1. YSc2Ir9 (space group R-3m): r2SCAN reflectance at 450 nm 62 %, reflectance at 550 nm 65 %, reflectance at 633 nm 64 %, reflectance at 650 nm 65 %
2. La6Ga2Sn (space group Immm): r2SCAN K_0 37 GPa
3. LaRhGe2 (space group Cmcm): r2SCAN plasma frequency ω_p 4.6 eV, rms Fermi velocity √⟨v_F²⟩ 0.62 ×10⁶ m/s, total density of states at E_F (spin up + spin down) 0.43 per eV per atom, electron-phonon coupling strength 0.58, electron–phonon transport coupling constant λ_tr 0.56, phonon energy at which the cumulative transport electron-phonon coupling reaches half its total 12 meV
4. AlB2N3 (space group P63mc), at 4 GPa: r2SCAN calculated band gap 4.47 eV
5. Sr2Rh6As5 (space group I4/mmm): r2SCAN volume-normalised absorption cross-section of a small spherical particle in water over 400–700 nm 20 μm²/μm³, volume-normalised absorption cross-section of a small spherical particle in water over 700–1350 nm 6.1 μm²/μm³
6. BaTbMn2O5 (space group P4/nmm): r2SCAN+U Bader partial charge averaged over Ba sites 1.56 e, Bader partial charge averaged over Tb sites 2.20 e, Bader partial charge averaged over Mn sites 1.58 e, Bader partial charge averaged over O sites -1.38 e
7. CaAgSb (space group Pnma), (001) biaxial strain, ε_∥ = +1.5%, ε_⊥ = 0: HSE06 calculated minimum direct band gap 0.840 eV, median energy of optical excitations 3.314 eV, strain energy 3.891 meV atom⁻¹, mean in-plane stress σ_∥ (positive = tensile) 1.692 GPa
8. MgBe2P2 (space group P-3m1): r2SCAN maximum polar-mode LO frequency ω_LO 571 1/cm
9. SrSb2O6 (11-20) on a ZnSiO3 (100) substrate: r2SCAN+rVV10 interfacial work of separation 1.27 J/m², shortest distance across the interface 1.90 Å, interface dipole 0.497 eV
10. CrMn2ZnN (space group P4/mmm): r2SCAN colour parameter L* 75, CIELAB red-green coordinate a* 0.00, b* 4, CIE 1976 a,b chroma 4
11. PbUF6 (space group Fm-3m): r2SCAN+U principal EFG component V_zz at the Pb site -0.74 ×10²¹ V/m², EFG asymmetry parameter η at the Pb site 0.00, principal EFG component V_zz at the F site 4.90 ×10²¹ V/m², EFG asymmetry parameter η at the F site 0.09
12. Ca3Sc2TaN6 (space group C2/m): r2SCAN DOS at E_F with SOC 0.39 per eV per atom, E_coh with spin-orbit coupling 5.76 eV per atom
13. GaB2N2As (space group Fmm2), in the AlB2N2As lattice: r2SCAN+rVV10 electron effective mass 0.32 m_e
14. Fe3Bi (space group P63/mmc): r2SCAN max. atomic moment 2.79 μB, magnetisation μ_0M 1.51 T, magnitude of the spin polarisation P at the Fermi energy 6 %, ferromagnetic stabilization energy relative to the lowest competing magnetic order 41 meV per magnetic atom
15. Mg5In4 (space group I4/mmm): r2SCAN reflectance at 450 nm 88 %, reflectance at 550 nm 87 %, reflectance at 633 nm 87 %, reflectance at 650 nm 86 %
16. Mg3Ni6Si2 (space group Im-3m): r2SCAN interband part of Im ε(ω) at a photon energy of 0.5 eV 30, interband part of Im ε(ω) at a photon energy of 0.75 eV 45, interband part of Im ε(ω) at a photon energy of 1 eV 43, interband part of Im ε(ω) at a photon energy of 1.25 eV 35, interband part of Im ε(ω) at a photon energy of 1.5 eV 26, interband part of Im ε(ω) at a photon energy of 2 eV 18